[r²SCAN+SOC] Mn2IrTe6 (manganese iridium telluride) (P-31m): anisotropy constant K = 1.66 MJ/m³, E_MAE = 1.2 meV per magnetic atom
[r²SCAN+SOC] CeMnCl6 (cerium manganese chloride) (C2/m): anisotropy constant K = 0.13 MJ/m³, E_MAE = 0.18 meV per magnetic atom, μ₀H_a = 1.2 T, magnetic hardness parameter = 1.49, upper limit of the energy product = 15 kJ/m³, spin contribution to the magnetization = 0.27 T
[r²SCAN+SOC] Fe-Ir-Al compound FeIr3Al2 (P4/mmm): anisotropy constant K = 2.32 MJ/m³, E_MAE = 1.2 meV per magnetic atom, μ₀H_a = 9.3 T, magnetic hardness parameter = 2.72, upper limit of the energy product = 79 kJ/m³, spin contribution to the magnetization = 0.63 T
[r²SCAN+SOC] Fe-Pt compound Fe3Pt (Pmmm): anisotropy constant K = 0.61 MJ/m³, E_MAE = 0.066 meV per magnetic atom, μ₀H_a = 0.75 T, magnetic hardness parameter = 0.43, upper limit of the energy product = 784 kJ/m³, spin contribution to the magnetization = 2.07 T [experiment: Fe3Pt (Cu3Au type, Pm-3m): saturation moment per atom 2.24 μB (0 K, ordered state)]
[r²SCAN+SOC] Hf-Mn-In compound HfMn4In (F-43m): anisotropy constant K = -1.19 MJ/m³, E_MAE = -0.18 meV per magnetic atom
[r²SCAN+SOC] SnVCl6 (tin vanadium chloride) (P-31c): anisotropy constant K = 0.016 MJ/m³, E_MAE = 0.020 meV per magnetic atom
[r²SCAN+SOC] Cr-Mn-Pd compound CrMnPd14 (P4/mmm): anisotropy constant K = -0.33 MJ/m³, E_MAE = -0.25 meV per magnetic atom, spin contribution to the magnetization = 0.18 T
[r²SCAN+SOC] thortveitite-type manganous pyrophosphate (C2/m): anisotropy constant K = 0.14 MJ/m³, E_MAE = 0.056 meV per magnetic atom
[r²SCAN+SOC] AgAlCr4S8 (silver aluminum chromium sulfide) (F-43m): anisotropy constant K = -0.045 MJ/m³, E_MAE = -0.018 meV per magnetic atom
[r²SCAN+SOC] C10H12MnN2O6 (C2/c): anisotropy constant K = 0.014 MJ/m³, E_MAE = 0.023 meV per magnetic atom
[r²SCAN+SOC] Cs2AgCrBr6 (Fm-3m): anisotropy constant K = -0.029 MJ/m³, E_MAE = -0.056 meV per magnetic atom